First-principles data

Task: estimate the HSE06 hybrid DFT result for K2LiCrBr6 [P-3m1, No. 164].
Answer: maximum magnitude of the atomic-sphere moment μ(Cr) 2.92 μ_B

Task: estimate the HSE06 hybrid DFT result for CuCo2Fe3(PO4)6 [R3].
Answer: maximum magnitude of the atomic-sphere moment μ(Fe) 4.00 μ_B, maximum magnitude of the atomic-sphere moment μ(Co) 3.17 μ_B and maximum magnitude of the atomic-sphere moment μ(Cu) 1.18 μ_B

Q: What does HSE06 hybrid DFT give for chromium pentafluoride [Pnma, No. 62]?
A: The maximum magnitude of the atomic-sphere moment μ(Cr) is 0.83 μ_B.

Q: What does HSE06 hybrid DFT give for ordered LiMg0.5Hg0.5F4 [Cmmm, No. 65]?
A: The maximum magnitude of the atomic-sphere moment μ(Hg) is 0.57 μ_B and the maximum magnitude of the atomic-sphere moment μ(F) is 0.23 μ_B.

Task: estimate the HSE06 hybrid DFT result for Ti3Te4 [P63/m].
Answer: maximum magnitude of the atomic-sphere moment μ(Ti) 1.05 μ_B

Q: What does HSE06 hybrid DFT give for Cs2LiPdF6 [C2/m, No. 12]?
A: The maximum magnitude of the atomic-sphere moment μ(Pd) is 0.60 μ_B.

Task: estimate the HSE06 hybrid DFT result for CoMn2O6 [Cmce, No. 64].
Answer: maximum magnitude of the atomic-sphere moment μ(Mn) 2.68 μ_B and maximum magnitude of the atomic-sphere moment μ(Co) 1.12 μ_B

Q: What does HSE06 hybrid DFT give for Rb3VOF5 [I4mm, No. 107]?
A: The maximum magnitude of the atomic-sphere moment μ(V) is 0.74 μ_B.

Q: What does HSE06 hybrid DFT give for Mn3Fe2Ge3O12 garnet?
A: The maximum magnitude of the atomic-sphere moment μ(Mn) is 4.42 μ_B and the maximum magnitude of the atomic-sphere moment μ(Fe) is 4.08 μ_B.

Task: estimate the HSE06 hybrid DFT result for ZnCo(PO4)(OH) [P-1].
Answer: maximum magnitude of the atomic-sphere moment μ(Co) 2.65 μ_B

Task: estimate the HSE06 hybrid DFT result for CrV2O6 [P42/mnm].
Answer: maximum magnitude of the atomic-sphere moment μ(Cr) 2.36 μ_B, maximum magnitude of the atomic-sphere moment μ(V) 0.60 μ_B and maximum magnitude of the atomic-sphere moment μ(O) 0.12 μ_B

Q: What does HSE06 hybrid DFT give for ScMo2O6 [P21, No. 4]?
A: The maximum magnitude of the atomic-sphere moment μ(Mo) is 1.02 μ_B.